Al₄InRh₅ in No. 123 by MACE-MPA-0 (machine-learned potential) -> lowest optical phonon at the zone centre (negative if imaginary) 62.84 cm⁻¹
CoEr₂Ge₂ in No. 12 by DFT-r2SCAN (remark: 4f moments left out) -> largest atomic moment 0.80 μB, magnetisation 0.00 T, size of the spin polarisation at Fermi level 0.00 %, lead of parallel spins over the best other order -9 meV per magnetic atom
BaCaPtGa in Amm2 by DFT-r2SCAN -> formation energy -0.72 eV/atom
hexagonal Gd₂O₃, at a temperature of 300 K by DFT-r2SCAN -> frequency below which heat is carried (50%) 70 cm-1, frequency below which heat is carried (90%) 307 cm-1
BeNb₃C in No. 63 by DFT-r2SCAN -> formation energy -0.44 eV/atom
PdK₂H₆ in No. 225 by DFT-HSE06 -> calculated band gap 4.40 eV
Al₅In₃O₁₂ in No. 230 by DFT-r2SCAN -> mean on site force constant (In) 204 N/m, mean on site force constant (Al) 402 N/m, mean on site force constant (O) 259 N/m
C26H20N6O12 in P-1 by r2SCAN+rVV10 -> hole mass (along a) 12 m_e
CdSe(1 0 0) surface in No. 59, 6.5-Å-thick slab by DFT-HSE06 -> surface energy 0.30 J/m2
Ga₃Y₅ in No. 12 by DFT-r2SCAN -> net magnetic moment 0.05 μB/atom
Sr₃Ba₃P₃ICl₂ in No. 8, -2.4% equibiaxial strain in (001) by DFT-r2SCAN -> energy relative to the unstrained cell 7.908 meV/atom, mean in-plane stress, positive in tension -1.555 GPa
VNa₂KF₆ in No. 14 by r2SCAN+U -> net magnetic moment 0.20 μB/atom
anatase TiO₂, vacancy-assisted diffusion of substitutional Zr on Ti sites, charge state -4 by RPA+ on r2SCAN's orbitals (remark: The r2SCAN search in 96 sites also met a path whose top is at only about 2.0 eV; this method missed its lab check) -> migration barrier (in all three dimensions) 2.46 eV
PbCs₂O₃ in No. 36 by DFT-HSE06 -> calculated band gap 2.94 eV
orthorhombic CaSc₂O₄(001) with a tetragonal MgF₂(100) overlayer by r2SCAN+rVV10 -> work of separation 1.82 J/m², shortest distance across 2.15 Å, interface dipole 1.21 eV
ZrMnCl₆ in No. 148 by DFT-HSE06 -> sizes of the largest moments within atomic spheres (Mn) 4.50 μB
SrCl₂·2H₂O in No. 15 by r2SCAN+rVV10 -> hole density of states mass 3.5 m_e, effective density of valence states at 300 K 1.6e+20 per cm³, distance to the next valence band 0.19 eV
V₂LaO₆ in No. 12, +3% equibiaxial strain in (010) by DFT-PBEsol -> calculated band gap 0.00 eV
Nb3Ni4 in I4/mmm by vdW-DF-cx -> density of states within about 0.2 eV of the Fermi level 0.701 states/eV per atom
ScSe/AlSb(001) Schottky junction by DFT-r2SCAN -> interface energy 0.16 J/m²
Zn₇NiCa₂ in No. 115 by DFT-r2SCAN -> states at the Fermi level 0.47 per eV per atom
monoclinic ZrO₂ in No. 14, nearest-neighbor Ge_{Zr}–Ge_{Zr} pair by DFT-HSE06 -> binding energy (positive if they attract) (Ge_Zr(0) + Ge_Zr(+1) → Ge_Zr–Ge_Zr(+1)) 0.56 eV, binding energy (positive if they attract) (Ge_Zr(0) + Ge_Zr(0) → Ge_Zr–Ge_Zr(0)) 0.41 eV, binding energy (positive if they attract) (Ge_Zr(-2) + Ge_Zr(0) → Ge_Zr–Ge_Zr(-2)) 0.42 eV, binding energy (positive if they attract) (Ge_Zr(-2) + Ge_Zr(-2) → Ge_Zr–Ge_Zr(-4)) -0.39 eV
B₄C in No. 8 by PBE0 -> formation energy -0.12 eV/atom; vs experiment: B4C (R-3m): formation enthalpy -71.58 kJ/mol (298 K)
AlZnNi₄Hf₂ in No. 164 by optB88-vdW -> formation energy -0.56 eV/atom